DFT results

trigonal GaAl5Sb6 (P3m1), tin at the aluminum position (site 1 of 5), site fraction 1/15 / DFT-PBEsol / calculated maximum gap around the Fermi energy 0.479 eV / calculated E_gap (HOMO-LUMO) 0.000 eV
hexagonal MoPI (P63mc), free-standing 2D crystal, 5-layer-thick film / PBE+D3(BJ) / cleavage energy Ecl 1.3 J m-2
cubic NaBa2AgH6 (Fm-3m) / AFQMC on cohesion (with the RPA's size correction) / E_coh (AFQMC) 2.54 eV per atom / correlation fraction of the cohesive energy (E_coh^corr/E_coh) 34 %
tetragonal MgC2 (I4/mmm) / GLLB-SC / calculated energy band gap 3.1 eV
monoclinic La2YC6 (C2/m) / DFT-r2SCAN / density 5.06 g/cm³ / decomposition energy ΔEd (compound minus competing phases) 23 meV atom⁻¹ / cohesive energy of the solid 6.74 eV per atom / D(EF) 0.30 per eV per atom
trigonal AuAg2In (P3m1) / SevenNet-0 (machine-learned potential) (remark: without LO-TO splitting) / top zone-centre optical mode 146 cm-1
A7 P (R-3m) / optB86b-vdW / density 3.20 g/cm³ / decomposition energy ΔEd (compound minus competing phases) 15 meV atom⁻¹ / D(EF) 0.13 per eV per atom; vs experiment: P (P4 molecular solid): density = 1.82 g/cm³ (298 K)
double perovskite CaMnTi2O6 (P42mc) / r2SCAN+U / density 4.41 g/cm³ / decomposition energy ΔEd (compound minus competing phases) 14 meV atom⁻¹